## La3ZnAlS7 in P63, Si_Al, under the most favorable growth conditions for the defect
r²SCAN with HSE06 band edges results
formation energy with Fermi level in mid gap: -0.14 eV

## Y2ScN3 in P-3m1, N_i, under the most favorable growth conditions for the defect
r²SCAN with HSE06 band edges results
formation energy with Fermi level in mid gap: 3.85 eV

## Rh2O3(II)-type gallia, Li_i, under the most favorable growth conditions for the defect
r²SCAN with HSE06 band edges results
formation energy with Fermi level in mid gap: 3.13 eV

## ordered In0.25Al0.75N in Cm, N_In, atomic chemical potentials pinned by the products of host decomposition
r²SCAN with HSE06 band edges results
formation energy with Fermi level in mid gap: 5.99 eV

## Cs2I4O11 in P21/c, F on O's site, site 4e at 0.4 0.03 0.61, in equilibrium with the phases into which the crystal would decompose
r²SCAN with HSE06 band edges results
remark: further charges may be stable
formation energy with Fermi level in mid gap: 0.69 eV

## pyrochlore-type scandium pyrosilicate, Va_O, Wyckoff position 48f (0.43, 0.12, 0.12), at the chemical potential limit most favorable to the defect
r²SCAN with HSE06 band edges results
remark: further charges may be stable
formation energy with Fermi level in mid gap: -0.17 eV

## K2HfH6 in P-62m, Tb_K, atomic chemical potentials pinned by the products of host decomposition
r²SCAN with HSE06 band edges results
formation energy with Fermi level in mid gap: 0.24 eV

## SrGe2P2 in P42mc, As_P, under the most favorable growth conditions for the defect
r²SCAN with HSE06 band edges results
formation energy with Fermi level in mid gap: 0.07 eV

## zinc blende indium(III) phosphide, Cd_In, under the most favorable growth conditions for the defect
r²SCAN+rVV10 with HSE06 band edges results
formation energy with Fermi level in mid gap: 0.43 eV

## Sr2TiO3F2 in P4/nmm, Pr on Sr's site, site 2c at 0.25 0.25 0.4, in the growth that favours it most
r²SCAN with HSE06 band edges results
remark: further charges may be stable
formation energy with Fermi level in mid gap: -0.97 eV

## Li2GeF6 in P42/mnm, Ge on Li's site, in the growth that favours it most
r²SCAN with HSE06 band edges results
remark: further charges may be stable
formation energy with Fermi level in mid gap: 0.80 eV

## barium zinc fluoride in Cmc21, K_Ba, under the most favorable growth conditions for the defect
r²SCAN with HSE06 band edges results
remark: further charges may be stable
formation energy with Fermi level in mid gap: -1.19 eV

## PtP2S6 in C2, H_i, under the most favorable growth conditions for the defect
r²SCAN+rVV10 with HSE06 band edges results
formation energy with Fermi level in mid gap: 0.80 eV

## Y4Zr3O12 in P-1, O_i, under the most favorable growth conditions for the defect
r²SCAN with HSE06 band edges results
formation energy with Fermi level in mid gap: -0.05 eV

## digallium tritelluride in Cc, Sm_Ga, 4a position (0, 0.09, 0), optimal growth conditions for forming this defect
r²SCAN+rVV10 with HSE06 band edges results
formation energy with Fermi level in mid gap: 1.63 eV